First-principles data

crystal & space group & system & theory & remark & result \\
\hline
cubic boron arsenide & - & substitutional C impurity at the As site adjacent to a substitutional C impurity at the As site & HSE & - & metastable trap level E$_t$ − E$_v$ (0/-1) 0.45 eV; metastable trap depth E$_c$ − E$_t$ (0/-1) 1.37 eV; metastable trap level E$_t$ − E$_v$ (-1/-2) 0.30 eV; metastable trap depth E$_c$ − E$_t$ (-1/-2) 1.53 eV \\
C$_2$H$_8$N$_4$O$_4$S$_2$ & P-1, #2 & - & HSE & - & calculated E$_g$^dir 4.22 eV; calculated E$_g$^SOC 4.01 eV \\
Ni2GaSi & P4/mmm & (110) surface, 3.9 Å film & r²SCAN & - & vacuum work function 4.91 eV \\
Ag3MnF7 & Cm & (010) surface, 7.1 Å film & HSE & doubtful: this k-mesh is coarse for a metal & surface electron affinity (EA) 4.95 eV \\
In$_2$CaP$_2$ & P6$_3$/mmc, #194 & - & HSE & - & calculated E$_g$^dir 1.34 eV; calculated E$_g$^SOC 1.16 eV \\
bct triiron boride (110) surface & - & Fe-terminated, with Fe and FeB beneath & r²SCAN & - & surface energy σ 2.34 J/m^2 \\
SnSiGe$_2$ & P-4m2, #115 & ε$_{biax}$ = -1.5% in the (001) plane & GGA-PBEsol & - & strain energy per atom 4.124 meV per atom; average in-plane stress (tensile positive) -1.770 GPa \\
Al$_2$NiTi$_6$ & P-62m, #189 & - & r²SCAN & - & average interband ε₂ between 800 and 2500 nm 29 \\
La6O8Se & R-3 & - & r²SCAN & - & d$_{NN}$(La–O) 2.36 angstrom; d$_{NN}$(La–Se) 2.99 angstrom \\
Fe$_4$LuBaO$_7$ & P2$_1$, #4 & - & r2SCAN+U & - & ΔE$_{hull}$ 33 meV per atom; crystal density 6.06 g/cm^3 \\
K2NiF4-type cesium tetrachlorocadmate & - & - & r2SCAN+rVV10 & - & first moment of the normalized cesium partial phonon density of states 55 cm^-1; first moment of the normalized cadmium partial phonon density of states 108 cm^-1; first moment of the normalized chlorine partial phonon density of states 136 cm^-1 \\
ScZrIn & - & (100) film, about 8 Å thick & TASK & - & N(E) within ~0.2 eV of E$_F$ 0.833 states/eV per atom \\